Calculated properties

formula	space group	theory	volume of the conventional unit cell (28 atoms) [Å³]	volume per atom [Å³]
BaInH5	No. 33	HSE06 hybrid DFT	399.8	14.28